r²SCAN gives orthorhombic Ga3Pd5(010) [Pbam] (top layer a half layer of Ga, then Pd) a γ_avg of 1.43 J m⁻² and an azimuthally averaged mean surface stress (tensile > 0) of 1.0 N/m.